{"formula": "Au(AsF6)F", "sg": "P2_1/c", "xc": "r²SCAN+rVV10", "electrons per atom (filled shells, F 2p)": 5.5, "band centre from the valence band top (filled shells, F 2p) [eV]": -4.01}
{"formula": "PrFe(CN)6·4H2O", "sg": "Cmcm", "xc": "r²SCAN+rVV10", "electrons per atom (filled shells, Pr 5d)": 1.2, "band centre from the valence band top (filled shells, Pr 5d) [eV]": -4.03, "electrons per atom (filled shells, Fe 3d)": 6.6, "band centre from the valence band top (filled shells, Fe 3d) [eV]": -2.27, "electrons per atom (filled shells, C 2p)": 2.5, "band centre from the valence band top (filled shells, C 2p) [eV]": -3.43}
{"formula": "Sr2La4Bi3O2", "sg": "I4/mmm", "xc": "r²SCAN+rVV10", "electrons per atom (filled shells, Bi 6p)": 4.1, "band centre from the Fermi level (filled shells, Bi 6p) [eV]": -2.47, "electrons per atom (filled shells, O 2p)": 4.8, "band centre from the Fermi level (filled shells, O 2p) [eV]": -4.99}
{"formula": "Zr10Si3Sb3", "sg": "P-62m", "xc": "r2SCAN", "electrons per atom (filled shells, Sb 5p)": 3.5, "band centre from the Fermi level (filled shells, Sb 5p) [eV]": -4.01}
{"formula": "KPdRhF6", "sg": "Imma", "xc": "r2SCAN", "electrons per atom (filled shells, F 2p)": 5.6, "band centre from the valence band top (filled shells, F 2p) [eV]": -4.56}
{"formula": "Mn2TaGa", "sg": "P4/mmm", "xc": "r2SCAN", "electrons per atom (filled shells, Mn 3d)": 5.7, "band centre from the Fermi level (filled shells, Mn 3d) [eV]": -2.84, "electrons per atom (filled shells, Ta 5d)": 4.1, "band centre from the Fermi level (filled shells, Ta 5d) [eV]": -2.69, "electrons per atom (filled shells, Ga 4s)": 1.2, "band centre from the Fermi level (filled shells, Ga 4s) [eV]": -7.45}
{"formula": "La8MgCu2", "sg": "C2/m", "xc": "r2SCAN", "electrons per atom (filled shells, La 5d)": 2.4, "band centre from the Fermi level (filled shells, La 5d) [eV]": -1.10, "electrons per atom (filled shells, La 4f)": 0.1, "band centre from the Fermi level (filled shells, La 4f) [eV]": -0.84, "electrons per atom (filled shells, Cu 3d)": 9.6, "band centre from the Fermi level (filled shells, Cu 3d) [eV]": -3.19}
{"formula": "Sr3Au6Sn2Si", "sg": "P-3m1", "xc": "r2SCAN", "electrons per atom (filled shells, Si 3p)": 3.5, "band centre from the Fermi level (filled shells, Si 3p) [eV]": -4.18}
{"formula": "Gd3Pt2Tl3", "sg": "P-62m", "xc": "r2SCAN", "electrons per atom (filled shells, Gd 5d)": 2.1, "band centre from the Fermi level (filled shells, Gd 5d) [eV]": -2.68, "electrons per atom (filled shells, Gd 4f)": 7.1, "band centre from the Fermi level (filled shells, Gd 4f) [eV]": -5.48, "electrons per atom (filled shells, Pt 5d)": 9.0, "band centre from the Fermi level (filled shells, Pt 5d) [eV]": -3.39}
{"formula": "Bi3ScO6", "sg": "R-3", "xc": "r2SCAN", "electrons per atom (filled shells, O 2p)": 5.0, "band centre from the valence band top (filled shells, O 2p) [eV]": -2.54}
{"formula": "Li3Ta3TeO12", "sg": "P1", "xc": "r2SCAN", "electrons per atom (filled shells, O 2p)": 5.0, "band centre from the valence band top (filled shells, O 2p) [eV]": -2.10}
{"formula": "C14H4S12", "sg": "P-1", "xc": "r²SCAN+rVV10", "electrons per atom (filled shells, C 2p)": 3.0, "electrons per atom (filled shells, H 1s)": 0.6, "band centre from the valence band top (filled shells, H 1s) [eV]": -8.11, "electrons per atom (filled shells, S 3p)": 3.9, "band centre from the valence band top (filled shells, S 3p) [eV]": -5.35}
{"formula": "La3Rh2Si3", "sg": "Cmcm", "xc": "r2SCAN", "electrons per atom (filled shells, Si 3p)": 2.8, "band centre from the Fermi level (filled shells, Si 3p) [eV]": -2.56}
{"formula": "C4H4BrN2NaO3", "sg": "C2/c", "xc": "r²SCAN+rVV10", "electrons per atom (filled shells, C 2p)": 2.1, "band centre from the valence band top (filled shells, C 2p) [eV]": -6.43, "electrons per atom (filled shells, O 2p)": 4.7, "band centre from the valence band top (filled shells, O 2p) [eV]": -3.61, "electrons per atom (filled shells, N 2p)": 3.9, "band centre from the valence band top (filled shells, N 2p) [eV]": -6.52}
{"formula": "Cs3Tl2PuO6", "sg": "C2/m", "xc": "r²SCAN+U", "electrons per atom (filled shells, Cs 5p)": 5.9, "band centre from the valence band top (filled shells, Cs 5p) [eV]": -7.65, "electrons per atom (filled shells, Tl 6s)": 1.8, "band centre from the valence band top (filled shells, Tl 6s) [eV]": -3.19, "electrons per atom (filled shells, Tl 6p)": 0.7, "band centre from the valence band top (filled shells, Tl 6p) [eV]": -1.99}
{"formula": "Ra(IO3)2", "sg": "C2/c", "xc": "r2SCAN", "electrons per atom (filled shells, I 5p)": 2.3, "band centre from the valence band top (filled shells, I 5p) [eV]": -4.57, "electrons per atom (filled shells, O 2p)": 5.0, "band centre from the valence band top (filled shells, O 2p) [eV]": -1.81}
{"formula": "CaLaRu6B4", "sg": "Pmmm", "xc": "r2SCAN", "electrons per atom (filled shells, B 2p)": 2.4, "band centre from the Fermi level (filled shells, B 2p) [eV]": -3.69}
{"formula": "half-Heusler FeZrTe", "xc": "r2SCAN", "electrons per atom (filled shells, Te 5p)": 4.2, "band centre from the valence band top (filled shells, Te 5p) [eV]": -4.87}
{"formula": "K3GdF6", "sg": "P2_1/c", "xc": "r2SCAN", "electrons per atom (filled shells, K 3p)": 6.0, "band centre from the valence band top (filled shells, K 3p) [eV]": -10.06, "electrons per atom (filled shells, Gd 5d)": 1.0, "band centre from the valence band top (filled shells, Gd 5d) [eV]": -1.97, "electrons per atom (filled shells, Gd 4f)": 7.1, "band centre from the valence band top (filled shells, Gd 4f) [eV]": -0.64}
{"formula": "DyPt4In", "sg": "F-43m", "xc": "r2SCAN", "electrons per atom (filled shells, In 5p)": 1.9, "band centre from the Fermi level (filled shells, In 5p) [eV]": -4.27}
{"formula": "Ta3MnB7", "sg": "Cmcm", "xc": "r2SCAN", "electrons per atom (filled shells, Ta 5d)": 3.9, "band centre from the Fermi level (filled shells, Ta 5d) [eV]": -4.54, "electrons per atom (filled shells, Mn 3d)": 5.9, "band centre from the Fermi level (filled shells, Mn 3d) [eV]": -2.52, "electrons per atom (filled shells, B 2p)": 2.6, "band centre from the Fermi level (filled shells, B 2p) [eV]": -6.35}
{"formula": "Cs2Fe(CO3)2", "sg": "C2/m", "xc": "r²SCAN+U", "electrons per atom (filled shells, Cs 5p)": 5.9, "band centre from the valence band top (filled shells, Cs 5p) [eV]": -7.90, "electrons per atom (filled shells, Fe 3d)": 6.2, "band centre from the valence band top (filled shells, Fe 3d) [eV]": -3.35, "electrons per atom (filled shells, C 2p)": 1.4, "band centre from the valence band top (filled shells, C 2p) [eV]": -7.02}
{"formula": "Sr2Zn4In3Sn", "sg": "P-4m2", "xc": "r2SCAN", "electrons per atom (filled shells, Sn 5s)": 1.6, "band centre from the Fermi level (filled shells, Sn 5s) [eV]": -7.32, "electrons per atom (filled shells, Sn 5p)": 3.3, "band centre from the Fermi level (filled shells, Sn 5p) [eV]": -2.93}
{"formula": "AmIrIn", "sg": "P-62m", "xc": "r2SCAN", "electrons per atom (filled shells, In 5s)": 1.0, "band centre from the Fermi level (filled shells, In 5s) [eV]": -5.98, "electrons per atom (filled shells, In 5p)": 1.8, "band centre from the Fermi level (filled shells, In 5p) [eV]": -3.02}